{"compound": "Ba2Pt2Pd2As3", "space_group": "I-4m2", "method": "r2SCAN+D3(BJ)-ATM", "unit cell volume (18 atoms) [Å³]": 393.4}
{"compound": "Cu2Ge2Te3", "space_group": "#166", "method": "DFT-r2SCAN", "unit-cell volume (hexagonal axes, 21 atoms) [Å³]": 490.8}
{"compound": "CuSnF6", "space_group": "P-1", "method": "DFT-PBEsol", "unit cell volume (8 atoms) [Å³]": 108.7, "volume per atom [Å³]": 13.58}
{"compound": "infinite-layer SrCuO2", "space_group": "P4/mmm", "method": "r2SCAN+U", "conventional cell volume (Z = 1) [Å³]": 52.84}
{"compound": "TiN", "method": "rSCAN", "unit cell volume [Å³]": 75.87, "number of atoms in the cell": 8}
{"compound": "AlOCl", "space_group": "#29", "method": "HSE06+D3", "unit-cell volume [Å³]": 229.3, "number of atoms in the cell": 12}
{"compound": "Ta2Nb2C3N", "space_group": "P3m1", "method": "DFT-PBEsol", "volume of the unit cell [Å³]": 86.59, "number of formula units Z": 1, "volume per atom [Å³]": 10.82}
{"compound": "Al2Ga2N3As", "space_group": "#156", "method": "DFT-r2SCAN", "volume of the conventional unit cell [Å³]": 107.3, "number of atoms in the cell": 8}
{"compound": "ZrSn3Se6Te2", "space_group": "#156", "method": "r2SCAN+rVV10", "unit-cell volume [Å³]": 333.5, "number of formula units Z": 1}
{"compound": "BiMnTe2I", "space_group": "#12", "method": "r2SCAN+rVV10", "cell volume (20 atoms) [Å³]": 638.4}
{"compound": "Pt2AgZn", "space_group": "#123", "method": "DFT-r2SCAN", "volume of the unit cell [Å³]": 60.64, "number of atoms in the cell": 4}
{"compound": "LiFeSnO4", "space_group": "Pnma", "method": "r2SCAN+U", "unit cell volume (Z = 4) [Å³]": 318.6}
{"compound": "RaAgAs", "space_group": "#194", "method": "r2SCAN+rVV10", "unit cell volume (6 atoms) [Å³]": 174.4}
{"compound": "SnSi3", "space_group": "#8", "method": "DFT-r2SCAN", "volume of the conventional unit cell (160 atoms) [Å³]": 3558, "volume per atom [Å³]": 22.24}
{"compound": "Sn3Si", "space_group": "I-42d", "method": "MACE-MPA-0 (machine-learned potential)", "unit cell volume [Å³]": 401.5, "number of formula units Z": 4, "volume per atom [Å³]": 25.09}
{"compound": "Co3Ni", "space_group": "#221", "method": "DFT-r2SCAN", "cell volume V (Z = 1) [Å³]": 42.80, "volume per atom [Å³]": 10.70}
{"compound": "La2CoGe", "space_group": "#160", "method": "DFT-PBEsol", "cell volume V (hexagonal axes) [Å³]": 333.0, "number of formula units Z": 3, "volume per atom [Å³]": 27.75}
{"compound": "HfTiN", "space_group": "#65", "method": "PET-OMAD-S (machine-learned potential)", "unit cell volume [Å³]": 162.5, "number of formula units Z": 4}
{"compound": "CaCu16Be7SnSi7Te32", "space_group": "#111", "method": "HSEsol", "cell volume V (Z = 1) [Å³]": 1615}
{"compound": "Al8SiO14", "space_group": "#26", "method": "DFT-r2SCAN", "conventional cell volume (46 atoms) [Å³]": 519.3}
{"compound": "CaZr2Ag2", "space_group": "I4/mmm", "method": "DFT-HSE06", "unit cell volume [Å³]": 243.5, "number of formula units Z": 2}
{"compound": "BaGaAlSe4", "space_group": "P4/nbm", "method": "DFT-HSE06", "unit cell volume (14 atoms) [Å³]": 411.3, "volume per atom [Å³]": 29.38}
{"compound": "InTe", "space_group": "#194", "method": "PET-MAD-S 1.6 (machine-learned potential)", "unit cell volume [Å³]": 145.7, "number of atoms in the cell": 4}
{"compound": "Cd3HgSe4", "space_group": "#6", "method": "DFT-PBE", "cell volume V [Å³]": 239.2, "number of formula units Z": 1}